Computed values

Crystal; Space group; System; Functional; Net moment [μB/atom]
B20 CrGe; P213; ε_[111] = -1.5%, uniaxial; GGA-PBEsol; 0.35
AmCl6Fr2K; Fm-3m; -; r²SCAN+rVV10; 0.60
MnN3PaRb; P21/m; -; r²SCAN; 0.00
C14H9O10S2Yb; P-1; -; r²SCAN+rVV10; 0.00
O12Os2Sc5; C2/m; -; r²SCAN; 0.00
Ba2Sr2ZnTiSb2O12; R-3; -; r²SCAN+rVV10; 0.00
Cu2MnS3; Cmc21; -; r²SCAN; 0.50
CoF6LiMgNa; R3; -; CAM-B3LYP; 0.30